Within PET-OMat-S (machine-learned potential), ordered InSb0.6As0.4 (I-4m2) is found to have a unit cell volume (20 atoms) of 673.9 Å³ and a volume per atom of 33.69 Å³.

GaBSF4 (F-43m) was studied in SevenNet-0 (machine-learned potential), where its unit cell volume equals 376.5 Å³, its number of atoms in the cell equals 28 and its volume per atom equals 13.45 Å³.

Within MACE-MPA-0 (machine-learned potential), wurtzite AlN (P63mc) is found to have a unit cell volume (4 atoms) of 42.71 Å³.

Within r2SCAN, AgI (Fm-3m) is found to have a unit cell volume (8 atoms) of 229.5 Å³ and a volume per atom of 28.69 Å³.